Simulation summary

the cubic ErNi₄Au(100) surface (F4̄3m) (terminated by half a plane of Au, with 2 Ni beneath) was studied in r2SCAN, where its outward relaxation of surface Au atoms relative to the slab center equals -0.22 Å.
the hexagonal Na₃Sr₃GaP₄(101̄0) surface (P6₃mc) (Sr-terminated, with 2 Na beneath) was studied in r2SCAN+rVV10, where its outward relaxation of surface Sr atoms relative to the slab center equals -0.13 Å.
Within r2SCAN, the (100) surface of pyrochlore Lu2Ti2O7 (Fd-3m) (ending in half a plane of Lu2Ti2 over O) is found to have an outward relaxation of surface Lu atoms relative to the slab center of -0.51 Å and an outward relaxation of surface Ti atoms relative to the slab center of -0.46 Å.
The (011) surface of Sc6Ni5 (Immm) (ending in Sc over Ni and Sc) was studied in r2SCAN, where its outward relaxation of surface Sc atoms relative to the slab center equals -0.13 Å.